DFT results

## Lu2Mo3O12 (Pbcn), substitutional Nb impurity at the Mo site (Nb_Mo), site 8d at 0.14 0.39 0.38
r2SCAN with HSE06 band edges results
emission FWHM at 300 K for electron capture in charge state 0: 0.65 eV

## Ca2PtSnO6 (P2_1/c), substitutional F impurity at the O site (F_O), site 4e at 0.14 0.2 0.45
r2SCAN with HSE06 band edges results
remark: further charges may be stable
emission FWHM at 300 K for hole capture in charge state 0: 0.59 eV

## MgSeO3 (Pnma), substitutional Fe impurity at the Mg site (Fe_Mg)
r2SCAN with HSE06 band edges results
emission FWHM at 300 K for electron capture in charge state +1: 0.60 eV

## HoTaO4 (C2/c), Ho vacancy
r2SCAN with HSE06 band edges results
emission FWHM at 300 K for electron capture in charge state -2: 0.71 eV

## SrLaSbTe (R3m), substitutional Mn impurity at the La site (Mn_La)
r2SCAN+rVV10 with HSE06 band edges results
remark: further charges may be stable
emission FWHM at 300 K for electron capture in charge state 0: 0.33 eV

## Cu2Al2TeSe3 (C2), F on Se's site, site 4c at 0.25 0.26 0.75
r2SCAN with HSE06 band edges results
emission FWHM at 300 K for hole capture in charge state -1: 0.30 eV

## Th2O(PO4)2 (Cmce), interstitial Th
r2SCAN with HSE06 band edges results
emission FWHM at 300 K for hole capture in charge state +1: 0.71 eV

## La2YRhO6 (P2_1/c), vacancy on the O sublattice (V_O), site 4e at 0.15 0.04 0.26
r2SCAN with HSE06 band edges results
remark: further charges may be stable
emission FWHM at 300 K for electron capture in charge state +1: 0.53 eV

## Sr2O(CN2) (R-3m), Mn on Sr's site
r2SCAN with HSE06 band edges results
emission FWHM at 300 K for electron capture in charge state +1: 0.80 eV

## K2LiAlP2 (Ibam), Al antisite on the Li site (Al_Li)
r2SCAN with HSE06 band edges results
emission FWHM at 300 K for hole capture in charge state +1: 0.29 eV

## IrSbP (P2_1/c), vacancy on the Ir sublattice (V_Ir)
r2SCAN with HSE06 band edges results
remark: further charges may be stable
emission FWHM at 300 K for hole capture in charge state -1: 0.19 eV

## Sr3GeO5 (P4/ncc), substitutional Al impurity at the Ge site (Al_Ge)
r2SCAN with HSE06 band edges results
remark: further charges may be stable
emission FWHM at 300 K for electron capture in charge state 0: 0.60 eV

## Y4Zr3O12 (P-1), Cl on O's site, site 2i at 0.41 0.58 0.18
r2SCAN with HSE06 band edges results
emission FWHM at 300 K for hole capture in charge state 0: 0.64 eV

## LaCuOS (P4/nmm), O vacancy
r2SCAN with HSE06 band edges results
remark: further charges may be stable
emission FWHM at 300 K for electron capture in charge state +2: 0.45 eV

## YCuS2 (Pnma), vacancy on the S sublattice (V_S), site 4c at 0.3 0.25 0.26
r2SCAN with HSE06 band edges results
remark: further charges may be stable
emission FWHM at 300 K for hole capture in charge state +1: 0.44 eV

## KAu(IO3)4 (C2), Cl on O's site, site 4c at 0.12 0.82 0.4
r2SCAN with HSE06 band edges results
emission FWHM at 300 K for hole capture in charge state 0: 0.69 eV